copper(I) bromide (Fm-3m) by DFT (PBEsol) -> cell volume V 145.8 Å³, number of atoms in the cell 8
LiMnPO (Pmma) by MACE-MPA-0 (machine-learned potential) -> cell volume 118.2 Å³, number of atoms in the cell 8
V2OsSi (Ama2) by r2SCAN meta-GGA -> unit cell volume 205.9 Å³, number of formula units Z 4, volume per atom 12.87 Å³
BaMo6Se2S6 (R-3) by DFT (PBE) -> conventional cell volume (hexagonal axes) 927.9 Å³, number of formula units Z 3
nickel chromate (Cmcm) by r2SCAN meta-GGA -> cell volume 272.2 Å³, number of atoms in the cell 24
TlSe-type KInS2 (I4/mcm) by r2SCAN+rVV10 -> unit cell volume 397.6 Å³, number of atoms in the cell 16
Ra-Pd compound RaPd2 (Fd-3m) by r2SCAN meta-GGA -> conventional cell volume 542.4 Å³, number of atoms in the cell 24
BaGeAs2O8 (C2/m) by DFT (PBEsol) -> cell volume 334.4 Å³, number of atoms in the cell 24
chalcopyrite AgGaSe2 (I-42d) by WC -> cell volume V (Z = 4) 392.0 Å³
Ti-Ta-Mo compound Ti2TaMo3 (P4mm) by DFT-LDA -> cell volume V 92.21 Å³, number of formula units Z 1
Ra2BiO3I (P4/nmm) by r2SCAN+rVV10 -> unit cell volume 346.2 Å³, number of atoms in the cell 14, volume per atom 24.73 Å³
Rh-Pd compound RhPd (R-3m) by DFT-LDA -> unit cell volume (hexagonal axes) 82.18 Å³, number of formula units Z 3
BaCa3Zn2N2As2 (Pm) by r2SCAN meta-GGA -> conventional cell volume 214.1 Å³, number of formula units Z 1, volume per atom 21.41 Å³
silver manganese chromium sulfide (Ag2MnCr2S6) (C2/m) by r2SCAN meta-GGA -> unit-cell volume 451.2 Å³, number of formula units Z 2
BaSrAu2AsP (C222_1) by DFT (PBEsol) (remark: doubtful: it relaxed to a cell whose proportions differ from the given one's by over 8%) -> volume of the unit cell 592.1 Å³, number of atoms in the cell 24, volume per atom 24.67 Å³
barium calcium hydride (Ba3CaH8) (Pm-3m) by PET-MAD-S 1.6+D3(BJ) (machine-learned potential) -> unit-cell volume 220.4 Å³, number of formula units Z 1
Al-Cu compound Al2Cu (Immm) by rVV10 -> cell volume V 88.47 Å³, number of formula units Z 2
Fe6Si2P (P-62m) by r2SCAN meta-GGA -> conventional cell volume (Z = 1) 101.7 Å³
WSi3C4 (R3m) by r2SCAN meta-GGA -> unit cell volume (hexagonal axes) 263.6 Å³, number of atoms in the cell 24
PtO (F-43m) by MACE-MPA-0 (machine-learned potential) -> unit-cell volume (8 atoms) 118.2 Å³
InGa2NSb2 (Cm) by DFT (PBEsol) -> conventional cell volume 276.5 Å³, number of atoms in the cell 12
cesium strontium tin selenide (Cs2SrSn2Se4) (C2/m) by r2SCAN+D3(BJ)-ATM -> unit cell volume 625.3 Å³, number of formula units Z 2
YAgSeTe (C2/m) by r2SCAN+D3(BJ) -> unit cell volume (16 atoms) 428.4 Å³
Sr2ZnTe2F2 (P-4m2) by TM -> cell volume V (Z = 1) 164.3 Å³